According to r2SCAN meta-GGA, rhombohedral Sr3Sc(BO3)3 (R-3) (T = 300 K) has a frequency below which heat is carried (50%) of 57 cm-1 and a frequency below which heat is carried (90%) of 225 cm-1.

According to r2SCAN meta-GGA, monoclinic KCd4V3O12 (Cc) has an energy above hull of 0.0 meV/atom, a cohesive energy of 4.77 eV/atom and a density of 4.94 g/cm³. As measured, it has a density of 4.95 g/cm³ (distorted scheelite type, single crystal).

At the r2SCAN+rVV10 level, orthorhombic GeI3Br4 (Amm2) shows a mean Bader charge (Ge) of 1.52 e, a mean Bader charge (I) of 0.02 e and a mean Bader charge (Br) of -0.39 e.

At the DFT (PBEsol) level, orthorhombic TaPt6Pb (Amm2) (-0.5% (100) biaxial strain) shows a volume of 16 Å³/atom.